compound; space group; functional; result
Sr3NiN3; Cmcm, No. 63; r2SCAN; cell volume (28 atoms) 495.1 Å³
In2BiSb; I-42d, No. 122; r2SCAN+rVV10; cell volume (Z = 4) 579.4 Å³
orthorhombic BaI2; Pnma; SevenNet-0 (machine-learned potential); cell volume (12 atoms) 532.8 Å³
GaAlP2; Pmc21, No. 26; PBE; "cell volume 166.9 Å³; number of formula units Z 2; volume per atom 20.86 Å³"
CaZnGeSb2; P-6m2, No. 187; r2SCAN; "cell volume 290.3 Å³; number of formula units Z 2"
MoCuAl2; P4/mmm, No. 123; LDA; "cell volume 53.85 Å³; number of formula units Z 1"
Pd3Co2AgIn2; R3m; SevenNet-0 (machine-learned potential); cell volume (hexagonal axes, Z = 3) 389.6 Å³
Sr3Ir2In3; Cmcm; r2SCAN; cell volume (Z = 4) 873.0 Å³
Li2AgSn2; I41/amd, No. 141; r2SCAN; "cell volume 420.6 Å³; number of formula units Z 4; volume per atom 21.03 Å³"
GaO; P41212, No. 92; LDA; cell volume (16 atoms) 253.7 Å³
YSnF7; P21, No. 4; r2SCAN+rVV10; "cell volume 259.6 Å³; number of formula units Z 2"
AgAu2Al; P63/mmc, No. 194; HSE06; "cell volume (8 atoms) 143.4 Å³; volume per atom 17.93 Å³"